ThPtAu (Cmcm) was studied in DFT (r2SCAN), where its cell volume V (12 atoms) equals 268.3 Å³ and its volume per atom equals 22.36 Å³. Within DFT (PBEsol), CuSe2 (Pa-3) is found to have a cell volume of 221.3 Å³ and a number of formula units Z of 4. Within revPBE, Zn2PbSn (Pm) is found to have a unit cell volume of 94.76 Å³ and a number of formula units Z of 1. PtIrNi2Si2 (P3m1) was studied in DFT (PBEsol), where its volume of the conventional unit cell (6 atoms) equals 77.33 Å³ and its volume per atom equals 12.89 Å³. TiTaGe (I4/mmm) was studied in DFT (r2SCAN), where its unit-cell volume (12 atoms) equals 204.4 Å³. BaGeO3 (P63mc) was studied in rigid-ion Morse (force field) (remark: doubtful), where its volume of the unit cell (10 atoms) equals 146.5 Å³ and its volume per atom equals 14.65 Å³. Sr5In2Sn (I4/mcm) was studied in DFT (r2SCAN), where its cell volume equals 1242 Å³ and its number of atoms in the cell equals 32. Within hybrid DFT (HSE06), Hf2ZrGa3Al6 (Fmmm) is found to have a volume of the conventional unit cell (Z = 4) of 829.6 Å³. Ag2HgGeTeSe3 (P1) was studied in r2SCAN+rVV10, where its volume of the conventional unit cell equals 212.5 Å³, its number of atoms in the cell equals 8 and its volume per atom equals 26.56 Å³. Within PET-OMat-S (machine-learned potential), In2PSb (P-4m2) is found to have a unit-cell volume of 125.1 Å³ and a number of formula units Z of 1. FeB (Pnma) was studied in DFT (PBEsol), where its unit-cell volume equals 61.86 Å³ and its number of formula units Z equals 4. GaAlSb2 (R-3m) was studied in PET-OMAD-S (machine-learned potential), where its volume of the conventional unit cell (hexagonal axes) equals 277.9 Å³, its number of formula units Z equals 3 and its volume per atom equals 23.16 Å³. YMg2Ge2 (I4/mmm) was studied in DFT (r2SCAN), where its volume of the conventional unit cell (Z = 2) equals 209.3 Å³ and its volume per atom equals 20.93 Å³. Within DFT (r2SCAN), Sc4Pd3 (R-3m) is found to have a cell volume (hexagonal axes, Z = 3) of 414.3 Å³ and a volume per atom of 19.73 Å³. Within r2SCAN+D3(BJ)-ATM, CuTi4Al5 (P4/mmm) is found to have a unit cell volume (10 atoms) of 152.4 Å³ and a volume per atom of 15.24 Å³. Within DFT (PBEsol), Si is found to have a unit cell volume (8 atoms) of 160.6 Å³ and a volume per atom of 20.08 Å³. BaSiF6 (R-3) was studied in r2SCAN+rVV10, where its unit cell volume (hexagonal axes, 24 atoms) equals 302.9 Å³. Within PET-MAD-S 1.6 (machine-learned potential), W3Mo2N5 (P-6m2) is found to have a unit cell volume of 101.2 Å³ and a number of formula units Z of 1. Within PET-MAD-S 1.6 (machine-learned potential), Fr4Zn2Cd2SbAs3 (Imm2) is found to have a unit cell volume (24 atoms) of 862.8 Å³. AgCu2I3 (Imm2) was studied in r2SCAN+rVV10, where its conventional cell volume (Z = 2) equals 348.8 Å³. ZrMo2SiC4 (P3m1) was studied in DFT (PBEsol), where its unit-cell volume equals 101.2 Å³ and its number of formula units Z equals 1. Within DFT (PBEsol), CdHg2Te3 (F222) is found to have a unit cell volume (24 atoms) of 640.8 Å³. ilmenite NaSbO3 (R-3) was studied in PET-OMAD-S (machine-learned potential), where its volume of the unit cell (hexagonal axes) equals 397.5 Å³ and its number of formula units Z equals 6. Within HSE06+D3, C18H10Cl2N2 (P21/c) is found to have a unit cell volume (Z = 2) of 673.4 Å³.